{"compound": "GeSe/PbI₂ vdW heterojunction", "method": "r2SCAN+rVV10 with HSE06 band edges", "remark": "this method failed a lab check: barrier for holes", "hole barrier from PbI₂ into GeSe [eV]": -1.807}
{"compound": "HfSeS/MoSSe vdW heterojunction", "method": "r2SCAN+rVV10 with HSE06 band edges", "remark": "this method failed a lab check: barrier for holes", "hole barrier from MoSSe into HfSeS [eV]": 0.537}
{"compound": "MoₓW₁₋ₓS₂ (x = 0.75)/HfS₂ vdW heterojunction", "method": "r2SCAN+rVV10 with HSE06 band edges", "remark": "this method failed a lab check: barrier for holes", "hole barrier from HfS₂ into Mo₀.₇₅W₀.₂₅S₂ [eV]": -0.701}
{"compound": "ZrSeS/MoSeS vdW heterojunction", "method": "r2SCAN+rVV10 with HSE06 band edges", "remark": "this method failed a lab check: barrier for holes", "hole barrier from MoSeS into ZrSeS [eV]": -0.0601}
{"compound": "LaOBr/MoTe₂ vdW heterojunction", "method": "r2SCAN+rVV10 with HSE06 band edges", "remark": "this method failed a lab check: barrier for holes", "hole barrier from MoTe₂ into LaOBr [eV]": 2.86}
{"compound": "In2Se3-tet on MoSi2N4", "method": "r2SCAN+rVV10 with HSE06 band edges", "remark": "this method failed a lab check: barrier for holes", "hole barrier from MoSi₂N₄ into In₂Se₃-tet [eV]": -0.502}
{"compound": "MoₓW₁₋ₓS₂ (x = 0.25)/HfSeS vdW heterojunction", "method": "r2SCAN+rVV10 with HSE06 band edges", "remark": "this method failed a lab check: barrier for holes", "hole barrier from HfSeS into Mo₀.₂₅W₀.₇₅S₂ [eV]": -0.156}
{"compound": "SnS₂/WSeS vdW heterojunction", "method": "r2SCAN+rVV10 with HSE06 band edges", "remark": "this method failed a lab check: barrier for holes", "hole barrier from WSeS into SnS₂ [eV]": 1.46}
{"compound": "BiI3 on GeSe", "method": "r2SCAN+rVV10 with HSE06 band edges", "remark": "this method failed a lab check: barrier for holes", "hole barrier from GeSe into BiI₃ [eV]": 1.789}
{"compound": "HfS₂/SiH vdW heterojunction", "method": "r2SCAN+rVV10 with HSE06 band edges", "remark": "this method failed a lab check: barrier for holes", "hole barrier from SiH into HfS₂ [eV]": 1.352}
{"compound": "MoTeS/ZrSSe vdW heterojunction", "method": "r2SCAN+rVV10 with HSE06 band edges", "remark": "this method failed a lab check: barrier for holes", "hole barrier from ZrSSe into MoTeS [eV]": -0.080}
{"compound": "GaS/MoSTe vdW heterojunction", "method": "r2SCAN+rVV10 with HSE06 band edges", "remark": "this method failed a lab check: barrier for holes", "hole barrier from MoSTe into GaS [eV]": 2.07}
{"compound": "ZrSe₃/MoSi₂N₄ vdW heterojunction", "method": "r2SCAN+rVV10 with HSE06 band edges", "remark": "this method failed a lab check: barrier for holes", "hole barrier from MoSi₂N₄ into ZrSe₃ [eV]": -0.199}
{"compound": "PtSSe/MoTeSe vdW heterojunction", "method": "r2SCAN+rVV10 with HSE06 band edges", "remark": "this method failed a lab check: barrier for holes", "hole barrier from MoTeSe into PtSSe [eV]": 0.264}
{"compound": "PtSeTe/WSeS vdW heterojunction", "method": "r2SCAN+rVV10 with HSE06 band edges", "remark": "this method failed a lab check: barrier for holes", "hole barrier from WSeS into PtSeTe [eV]": -0.987}
{"compound": "PtTeS/BiClTe vdW heterojunction", "method": "r2SCAN+rVV10 with HSE06 band edges", "remark": "this method failed a lab check: barrier for holes", "hole barrier from BiClTe into PtTeS [eV]": 0.357}